crystal  theory  electrical resistivity of a square nanowire 8 nm wide at room temperature [micro-ohm cm]
Ti₅Al₂C₃ MAX phase  PBEsol  19.8